zircon-type YAsO$_4$ / MS2 / volume of the unit cell (Z = 4): 313.9 Å³
K$_2$Sc$_2$SnS$_6$ (space group No. 162) / GGA-PBE / volume of the conventional unit cell: 282.8 Å³ / number of atoms in the cell: 11 / volume per atom: 25.71 Å³